Computed values

Within a thermal average over PBEsol's bands (fitted to HSE06's, with spin-orbit coupling), Al3CuP2Se2 (P-4m2, tetragonal) is found to have a valence-band conductivity effective mass based on HSE06 bands of 1.044 m_0. Within a thermal average over PBEsol's bands (fitted to HSE06's, with spin-orbit coupling), B3 BeSe is found to have a valence-band conductivity effective mass based on HSE06 bands of 0.539 m_0.